La<sub>5</sub>Ti<sub>2</sub>O<sub>12</sub> (space group C2/m)
functional: r2SCAN
volume of the conventional unit cell (Z = 2): 576.5 Å³

LiSb<sub>3</sub>O<sub>4</sub>Cl<sub>2</sub> (space group Amm2)
functional: r²SCAN+rVV10
unit cell volume (Z = 2): 323.8 Å³

rhombohedral iron trifluoride (space group R-3c)
functional: PBEsol
cell volume V (hexagonal axes, 24 atoms): 314.3 Å³
volume per atom: 13.10 Å³

TaAuPtPd (space group I-4m2)
functional: HISS
unit cell volume: 125.4 Å³
number of atoms in the cell: 8